* Sc3SbS2 (C2/c): r²SCAN magnetic moment 0.00 μB per formula unit
* AuHgTlTe₂ (Pnma, No. 62): r2SCAN+rVV10 magnetic moment 0.00 μB/formula unit
* Mn₂CN (P-4m2, No. 115): r²SCAN magnetic moment 0.00 μB per formula unit
* Be₃Na₂KSb₃ (P3m1, No. 156): HSEsol total spin moment 0.00 μB/formula unit
* Y₄Ge₃ (I-43d, No. 220): r²SCAN net magnetic moment 0.00 μB/formula unit
* GeTa₂O₇ (C2, No. 5): r2SCAN+rVV10 net moment 0.00 μB per formula unit
* Mn2WGe (Pmmm): r²SCAN net moment per formula unit 0.00 μB
* Pt2NiGa (I4/mmm): rMGGAC (remark: other calculations of this phase find no net moment) total magnetic moment per formula unit 0.80 μB
* zinc-blende GeSi (F-43m): r²SCAN magnetic moment per formula unit 0.00 μB
* Ti₄N₅ (I4/m, No. 87): r²SCAN total spin moment per formula unit 0.00 μB
* Ni₆CoMn (C2/m, No. 12): r²SCAN (remark: another spin order may be lower) total spin moment per formula unit 9.74 μB
* LiZnAlO3 (C2/m): HSE magnetic moment 0.00 μB per formula unit
* silicon diarsenide (Fmm2, No. 42): r2SCAN+rVV10 magnetic moment 0.00 μB per formula unit
* Y₇LaO₁₂ (C2/c, No. 15): HSE net magnetic moment 0.00 μB/formula unit
* ZnRh₂MnSb (I4/mmm, No. 139): r²SCAN magnetic moment 0.00 μB/formula unit
* Na4SrSeI4 (I-4): r²SCAN total magnetic moment per formula unit 0.00 μB
* ZnTi₂N (Cmcm, No. 63): r2SCAN+rVV10 net magnetic moment 0.00 μB/formula unit
* TaTiC₂ (P4₂/mmc, No. 131): r²SCAN magnetic moment per formula unit 0.00 μB
* VWO₄ (Cmmm, No. 65): r²SCAN total spin moment 2.19 μB/formula unit
* Fe6In7AlO21 (P63/m): r2SCAN+U total spin moment per formula unit 0.00 μB
* barium orthovanadate (R-3m, No. 166): r2SCAN+rVV10 net magnetic moment 0.00 μB per formula unit
* In₃Pd₂ (P-3m1, No. 164): r²SCAN net moment per formula unit 0.00 μB
* Bi₂ZnSr (I4/mmm, No. 139): revTPSS net moment 0.00 μB per formula unit
* TiFe2Rh (F-43m): vdW-DF total magnetic moment 4.68 μB per formula unit
* MnP-type vanadium arsenide: GGA-PBEsol net moment 0.00 μB/formula unit
* LaMnSi (P4/nmm): AM05 net moment 1.75 μB per formula unit
* InTlCl₂ (R-3m, No. 166): r2SCAN+rVV10 magnetic moment per formula unit 0.00 μB
* CuNi₁₄Ti (P4/mmm, No. 123): r²SCAN magnetic moment 7.97 μB/formula unit
* Sn₂Te₃O₈ (Cmcm, No. 63): r²SCAN total spin moment per formula unit 0.00 μB
* CoMnB (Ima2, No. 46): AM05 net magnetic moment 2.19 μB/formula unit
* LiFeCl3 (P63/mmc): GGA-PBE total magnetic moment 0.00 μB/formula unit
* potassium trichlorostannate (Pnma, No. 62): r2SCAN+rVV10 magnetic moment 0.00 μB/formula unit